DFT results

[r²SCAN] TlAgCa2O4 (space group Cmmm): volume of the conventional unit cell = 222.7 Å³, number of atoms in the cell = 16, volume per atom = 13.92 Å³
[r²SCAN] Ba4Sm2Cu5TaO14 (space group P4/mbm): volume of the conventional unit cell = 729.6 Å³, number of atoms in the cell = 52
[r²SCAN] Ag4Au5Cu (space group P2/m): volume of the conventional unit cell = 168.6 Å³, number of atoms in the cell = 10, volume per atom = 16.86 Å³
[AM05] Si: volume of the conventional unit cell (8 atoms) = 160.5 Å³
[r²SCAN] Al31SiO48 (space group R3): volume of the conventional unit cell (hexagonal axes, 240 atoms) = 2054 Å³, volume per atom = 8.560 Å³
[r²SCAN] CsSrF3 (space group Pm-3m): volume of the conventional unit cell (Z = 1) = 108.0 Å³, volume per atom = 21.61 Å³
[LDA] Ge2Bi2Te5 (space group Cm): volume of the conventional unit cell (18 atoms) = 558.8 Å³, volume per atom = 31.04 Å³
[PET-MAD-S 1.6 (machine-learned potential)] alpha-Li3N: volume of the conventional unit cell = 43.58 Å³, number of atoms in the cell = 4